DFT results

SiTe3 (P21/c) was studied in r2SCAN+rVV10, where its mass per unit volume equals 5.14 g/cc, its energy above the convex hull of competing phases equals 62 meV atom⁻¹ and its cohesive energy per atom equals 3.08 eV atom⁻¹.

Within r2SCAN, sodium indate (R$\bar{3}$m) is found to have a mass per unit volume of 5.70 g/cc, an energy above the convex hull of competing phases of -171 meV atom⁻¹ and a cohesive energy per atom of 4.17 eV atom⁻¹.

β-diniobium carbide was studied in r2SCAN, where its mass per unit volume equals 7.795 g/cc, its mean nearest-neighbour (NN) spacing equals 2.188 angstrom, its length of lattice vector a equals 5.431 angstrom, its cell parameter along the c axis equals 4.948 angstrom and its minimum nearest-neighbour distance for Nb equals 2.186 angstrom. Measurements on Nb2C (P-31m) find a = 5.417, c = 4.972 Å (hexagonal). Measurements on Nb2C (hexagonal) find a density of 7.8 g/cm³ (298 K).

Within r2SCAN, stillwellite-type BLaO$_{5}$Si (P3$_{1}$) is found to have a mass per unit volume of 4.64 g/cc, an energy above the convex hull of competing phases of -26 meV atom⁻¹ and a cohesive energy per atom of 6.87 eV atom⁻¹.

BCeIr$_{3}$ (Pm$\bar{3}$m) was studied in r2SCAN, where its mass per unit volume equals 15.79 g/cc, its energy above the convex hull of competing phases equals 136 meV atom⁻¹ and its cohesive energy per atom equals 6.90 eV atom⁻¹.

LaSe$_{4}$Tb$_{2}$ (Cmcm) was studied in r2SCAN+rVV10, where its mass per unit volume equals 6.80 g/cc, its energy above the convex hull of competing phases equals 5 meV atom⁻¹ and its density of states at the Fermi level equals 0.29 per eV per atom.

N$_{4}$ScTi$_{3}$ (I4/mmm) was studied in r2SCAN, where its mass per unit volume equals 5.14 g/cc, its energy above the convex hull of competing phases equals 25 meV atom⁻¹, its cohesive energy per atom equals 6.63 eV atom⁻¹ and its density of states at the Fermi level equals 0.34 per eV per atom.

Within r2SCAN, Mo$_{2}$O$_{6}$Ta (P4$_{2}$/mnm) is found to have a mass per unit volume of 7.49 g/cc, an energy above the convex hull of competing phases of 53 meV atom⁻¹ and a cohesive energy per atom of 6.38 eV atom⁻¹.

a-Co$_{50}$Ni$_{22}$Nb$_{14}$Si$_{14}$ was studied in r2SCAN (remark: a learned potential made the glass), where its mass density ρ$_{m}$ equals 8.309 g/cc and its energy of formation from the elements equals -0.105 eV atom⁻¹.

Within r2SCAN, LiNb$_{2}$O$_{5}$ (Cc) is found to have a mass per unit volume of 4.90 g/cc, an energy above the convex hull of competing phases of 77 meV atom⁻¹ and a cohesive energy per atom of 6.30 eV atom⁻¹.

melt-quenched amorphous Ge$_{33}$As$_{17}$Te$_{50}$ was studied in r2SCAN+rVV10 (remark: a learned potential made the glass), where its dens. equals 5.29 g/cc.

Within r2SCAN, Cu$_{2}$La$_{2}$O$_{7}$Sr (I4/mmm) is found to have a mass per unit volume of 6.68 g/cc, an energy above the convex hull of competing phases of 13 meV atom⁻¹ and a cohesive energy per atom of 5.50 eV atom⁻¹.

γ′-Co$_{3}$Ta was studied in r2SCAN, where its mass per unit volume equals 12.54 g/cc and its density of states at the Fermi level equals 0.67 per eV per atom. When it is measured, the density is 12.25 g/cm³ (α, Cu3Au type, X-ray density, metastable phase, X-ray diffraction).

melt-quenched amorphous 37.9Al$_{2}$O$_{3}$–62.1SiO$_{2}$ (mol%) was studied in r2SCAN+rVV10 (remark: a learned potential made the glass), where its dens. equals 2.65 g/cc.

Within r2SCAN, Ca$_{3}$IrO$_{5}$ (P$\bar{1}$) is found to have a mass per unit volume of 5.54 g/cc, an energy above the convex hull of competing phases of 65 meV atom⁻¹ and a cohesive energy per atom of 5.49 eV atom⁻¹.

Within r2SCAN+rVV10, amorphous Si73Al27 oxynitride with 62% N (remark: a learned potential made the glass) is found to have a dens. of 2.89 g/cc.